Computed values

LaSnF7 (space group P21/c), electrons as charge carriers by HSE06 + spin-orbit coupling → maximum power factor divided by relaxation time at 300 K 3.6 ×10¹⁰ W/(m K² s), maximum power factor divided by relaxation time at 600 K 9.3 ×10¹⁰ W/(m K² s), maximum power factor divided by relaxation time at 900 K 13 ×10¹⁰ W/(m K² s)
IrBi2 (space group P21/c), electrons as charge carriers by HSE06 + spin-orbit coupling → maximum power factor divided by relaxation time at 300 K 12 ×10¹⁰ W/(m K² s), maximum power factor divided by relaxation time at 600 K 40 ×10¹⁰ W/(m K² s), maximum power factor divided by relaxation time at 900 K 67 ×10¹⁰ W/(m K² s)
Sr2NI (space group R-3m), electrons as charge carriers by r2SCAN + spin-orbit coupling → maximum power factor divided by relaxation time at 300 K 11 ×10¹⁰ W/(m K² s), maximum power factor divided by relaxation time at 600 K 33 ×10¹⁰ W/(m K² s), maximum power factor divided by relaxation time at 900 K 58 ×10¹⁰ W/(m K² s)
ordered Ba0.5Ca0.5As (space group P-62m), holes by HSE06 + spin-orbit coupling → maximum PF/τ at 300 K with a Seebeck coefficient of at least 100 μV/K in magnitude 3.2 ×10¹⁰ W/(m K² s), maximum PF/τ at 600 K with a Seebeck coefficient of at least 100 μV/K in magnitude 12 ×10¹⁰ W/(m K² s)
Ga2Te2Se (space group Cc), holes by r2SCAN + spin-orbit coupling → maximum power factor divided by relaxation time at 300 K 4.6 ×10¹⁰ W/(m K² s), maximum power factor divided by relaxation time at 600 K 14 ×10¹⁰ W/(m K² s), maximum power factor divided by relaxation time at 900 K 24 ×10¹⁰ W/(m K² s)
AlSiP (space group R3m), holes by HSE06 + spin-orbit coupling → maximum power factor divided by relaxation time at 300 K 8.1 ×10¹⁰ W/(m K² s), maximum power factor divided by relaxation time at 600 K 20 ×10¹⁰ W/(m K² s), maximum power factor divided by relaxation time at 900 K 34 ×10¹⁰ W/(m K² s)
Al4Sb3As (space group P-43m), electrons by HSE06 + spin-orbit coupling → maximum PF/τ at 300 K with a Seebeck coefficient of at least 100 μV/K in magnitude 1.9 ×10¹⁰ W/(m K² s), maximum PF/τ at 600 K with a Seebeck coefficient of at least 100 μV/K in magnitude 25 ×10¹⁰ W/(m K² s)
defect chalcopyrite HgAl2Te4, electrons as charge carriers by HSE06 + spin-orbit coupling → maximum power factor divided by relaxation time at 300 K 8.1 ×10¹⁰ W/(m K² s), maximum power factor divided by relaxation time at 600 K 22 ×10¹⁰ W/(m K² s), maximum power factor divided by relaxation time at 900 K 38 ×10¹⁰ W/(m K² s)
ZrP2O6F2 (space group P-3m1), holes by r2SCAN + spin-orbit coupling → maximum power factor divided by relaxation time at 300 K 9.4 ×10¹⁰ W/(m K² s), maximum power factor divided by relaxation time at 600 K 17 ×10¹⁰ W/(m K² s), maximum power factor divided by relaxation time at 900 K 22 ×10¹⁰ W/(m K² s)
Mg2TeSe (space group Cm), holes by HSE06 + spin-orbit coupling → maximum power factor divided by relaxation time at 300 K 15 ×10¹⁰ W/(m K² s), maximum power factor divided by relaxation time at 600 K 23 ×10¹⁰ W/(m K² s), maximum power factor divided by relaxation time at 900 K 29 ×10¹⁰ W/(m K² s)
CuGaGeS4 (space group I-4), holes by r2SCAN + spin-orbit coupling → maximum power factor divided by relaxation time at 300 K 36 ×10¹⁰ W/(m K² s), maximum power factor divided by relaxation time at 600 K 59 ×10¹⁰ W/(m K² s), maximum power factor divided by relaxation time at 900 K 61 ×10¹⁰ W/(m K² s)
Na2ZnSiO4 (space group Pc), holes by r2SCAN + spin-orbit coupling (remark: The holes are so heavy that they may hop rather than move in bands, which the calculation assumes) → maximum power factor divided by relaxation time at 300 K 13 ×10¹⁰ W/(m K² s), maximum power factor divided by relaxation time at 600 K 17 ×10¹⁰ W/(m K² s), maximum power factor divided by relaxation time at 900 K 16 ×10¹⁰ W/(m K² s)
Ba2ZnBi2 (space group Ibam), electrons as charge carriers by r2SCAN + spin-orbit coupling (remark: The undoped crystal's own electrons and holes change the coefficient by 10 μV/K or more up to 10²⁰ per cm³ at 300 K, up to 10²⁰ at 600 K and up to 10²¹ at 900 K, and the second set's often at heavier doping and lower temperature too. Those values, of which some even have their sign reversed, hang on the overlap, and on giving electrons and holes the same relaxation time. r2SCAN can close a real gap. HSE06 gives these bands no gap) → maximum power factor divided by relaxation time at 300 K 5.1 ×10¹⁰ W/(m K² s), maximum power factor divided by relaxation time at 600 K 19 ×10¹⁰ W/(m K² s), maximum power factor divided by relaxation time at 900 K 33 ×10¹⁰ W/(m K² s)
LiLaO2 (space group P21/c), holes by r2SCAN + spin-orbit coupling → maximum power factor divided by relaxation time at 300 K 9.9 ×10¹⁰ W/(m K² s), maximum power factor divided by relaxation time at 600 K 23 ×10¹⁰ W/(m K² s), maximum power factor divided by relaxation time at 900 K 29 ×10¹⁰ W/(m K² s)
CsAlBr4 (space group Pnma), holes by r2SCAN + spin-orbit coupling → maximum power factor divided by relaxation time at 300 K 6.2 ×10¹⁰ W/(m K² s), maximum power factor divided by relaxation time at 600 K 8.0 ×10¹⁰ W/(m K² s), maximum power factor divided by relaxation time at 900 K 8.5 ×10¹⁰ W/(m K² s)
Bi2Se2S (space group R-3m), electrons by r2SCAN + spin-orbit coupling (remark: The undoped crystal's own electrons and holes change the coefficient by 10 μV/K or more up to 10¹⁸ per cm³ at 300 K, up to 10¹⁹ at 600 K and up to 10¹⁹ at 900 K, and the second set's often at heavier doping and lower temperature too. Those values hang on the gap, and on giving electrons and holes the same relaxation time. r2SCAN usually makes a gap too narrow. HSE06 gives these bands a gap of 0.13 eV) → maximum power factor divided by relaxation time at 300 K 1.9 ×10¹⁰ W/(m K² s), maximum power factor divided by relaxation time at 600 K 6.4 ×10¹⁰ W/(m K² s), maximum power factor divided by relaxation time at 900 K 12 ×10¹⁰ W/(m K² s)
KSn2Cl5 (space group I4/mcm), holes by HSE06 + spin-orbit coupling → maximum power factor divided by relaxation time at 300 K 15 ×10¹⁰ W/(m K² s), maximum power factor divided by relaxation time at 600 K 21 ×10¹⁰ W/(m K² s), maximum power factor divided by relaxation time at 900 K 22 ×10¹⁰ W/(m K² s)
CaF2-type UN2, electrons as charge carriers by HSE06 + spin-orbit coupling → maximum power factor divided by relaxation time at 300 K 33 ×10¹⁰ W/(m K² s), maximum power factor divided by relaxation time at 600 K 85 ×10¹⁰ W/(m K² s), maximum power factor divided by relaxation time at 900 K 110 ×10¹⁰ W/(m K² s)
OsPS (space group P21/c), holes by HSE06 + spin-orbit coupling → maximum power factor divided by relaxation time at 300 K 32 ×10¹⁰ W/(m K² s), maximum power factor divided by relaxation time at 600 K 56 ×10¹⁰ W/(m K² s), maximum power factor divided by relaxation time at 900 K 66 ×10¹⁰ W/(m K² s)
Ca3ZnO4 (space group P4/mmm), holes by r2SCAN + spin-orbit coupling → maximum power factor divided by relaxation time at 300 K 41 ×10¹⁰ W/(m K² s), maximum power factor divided by relaxation time at 600 K 67 ×10¹⁰ W/(m K² s), maximum power factor divided by relaxation time at 900 K 77 ×10¹⁰ W/(m K² s)
MgTe (space group R3m), holes by r2SCAN + spin-orbit coupling → maximum power factor divided by relaxation time at 300 K 7.5 ×10¹⁰ W/(m K² s), maximum power factor divided by relaxation time at 600 K 19 ×10¹⁰ W/(m K² s), maximum power factor divided by relaxation time at 900 K 30 ×10¹⁰ W/(m K² s)
antiperovskite Li3OBr (space group Pm-3m), holes by r2SCAN + spin-orbit coupling → maximum power factor divided by relaxation time at 300 K 31 ×10¹⁰ W/(m K² s), maximum power factor divided by relaxation time at 600 K 75 ×10¹⁰ W/(m K² s), maximum power factor divided by relaxation time at 900 K 100 ×10¹⁰ W/(m K² s)
wadeite-type Rb2TiSi3O9, electrons as charge carriers by r2SCAN + spin-orbit coupling (remark: The electrons are so heavy that they may hop rather than move in bands, which the calculation assumes) → maximum power factor divided by relaxation time at 300 K 25 ×10¹⁰ W/(m K² s), maximum power factor divided by relaxation time at 600 K 26 ×10¹⁰ W/(m K² s), maximum power factor divided by relaxation time at 900 K 22 ×10¹⁰ W/(m K² s)
NdPt3B (space group P4mm), holes by r2SCAN + spin-orbit coupling (remark: The undoped crystal's own electrons and holes change the coefficient by 10 μV/K or more up to 10²¹ per cm³ at 300 K, up to 10²¹ at 600 K and up to 10²¹ at 900 K, and the second set's often at heavier doping and lower temperature too. Those values, of which some even have their sign reversed, hang on the overlap, and on giving electrons and holes the same relaxation time. r2SCAN can close a real gap. In the DFT code and without spin-orbit coupling, HSE06 gives these bands no gap) → maximum power factor divided by relaxation time at 600 K 0.017 ×10¹⁰ W/(m K² s), maximum power factor divided by relaxation time at 900 K 0.21 ×10¹⁰ W/(m K² s)
InSbS3 (space group Pnma), holes by r2SCAN + spin-orbit coupling → maximum power factor divided by relaxation time at 300 K 24 ×10¹⁰ W/(m K² s), maximum power factor divided by relaxation time at 600 K 37 ×10¹⁰ W/(m K² s), maximum power factor divided by relaxation time at 900 K 47 ×10¹⁰ W/(m K² s)
YSc5N6 (space group C2/m), electrons as charge carriers by r2SCAN + spin-orbit coupling (remark: The undoped crystal's own electrons and holes change the coefficient by 10 μV/K or more up to 10¹⁹ per cm³ at 600 K and up to 10¹⁹ at 900 K, and the second set's often at heavier doping and lower temperature too. Those values hang on the gap, and on giving electrons and holes the same relaxation time. r2SCAN usually makes a gap too narrow. HSE06 gives these bands a gap of 0.94 eV) → maximum power factor divided by relaxation time at 300 K 10 ×10¹⁰ W/(m K² s), maximum power factor divided by relaxation time at 600 K 27 ×10¹⁰ W/(m K² s), maximum power factor divided by relaxation time at 900 K 48 ×10¹⁰ W/(m K² s)
GeAs2 (space group Pbam), electrons as charge carriers by HSE06 + spin-orbit coupling → maximum power factor divided by relaxation time at 300 K 12 ×10¹⁰ W/(m K² s), maximum power factor divided by relaxation time at 600 K 39 ×10¹⁰ W/(m K² s), maximum power factor divided by relaxation time at 900 K 68 ×10¹⁰ W/(m K² s)
SrCd2As2 (space group P-3m1), electrons as charge carriers by r2SCAN + spin-orbit coupling (remark: The undoped crystal's own electrons and holes change the coefficient by 10 μV/K or more up to 10¹⁸ per cm³ at 900 K, and the second set's often at heavier doping and lower temperature too. Those values hang on the gap, and on giving electrons and holes the same relaxation time. r2SCAN usually makes a gap too narrow. HSE06 gives these bands a gap of 0.84 eV) → maximum power factor divided by relaxation time at 300 K 4.5 ×10¹⁰ W/(m K² s), maximum power factor divided by relaxation time at 600 K 12 ×10¹⁰ W/(m K² s), maximum power factor divided by relaxation time at 900 K 22 ×10¹⁰ W/(m K² s)
PtP2O7 (space group P21/c), holes by r2SCAN + spin-orbit coupling → maximum power factor divided by relaxation time at 300 K 5.0 ×10¹⁰ W/(m K² s), maximum power factor divided by relaxation time at 600 K 5.5 ×10¹⁰ W/(m K² s)
ScAlF6 (space group Fm-3m), holes by HSE06 + spin-orbit coupling → maximum power factor divided by relaxation time at 300 K 38 ×10¹⁰ W/(m K² s), maximum power factor divided by relaxation time at 600 K 55 ×10¹⁰ W/(m K² s), maximum power factor divided by relaxation time at 900 K 60 ×10¹⁰ W/(m K² s)
thenardite-type Ag2SO4, electrons as charge carriers by r2SCAN + spin-orbit coupling → maximum power factor divided by relaxation time at 300 K 2.9 ×10¹⁰ W/(m K² s), maximum power factor divided by relaxation time at 600 K 8.0 ×10¹⁰ W/(m K² s), maximum power factor divided by relaxation time at 900 K 14 ×10¹⁰ W/(m K² s)
wurtzite-stannite Cu2MgSiSe4, electrons as charge carriers by HSE06 + spin-orbit coupling → maximum power factor divided by relaxation time at 300 K 5.5 ×10¹⁰ W/(m K² s), maximum power factor divided by relaxation time at 600 K 19 ×10¹⁰ W/(m K² s), maximum power factor divided by relaxation time at 900 K 32 ×10¹⁰ W/(m K² s)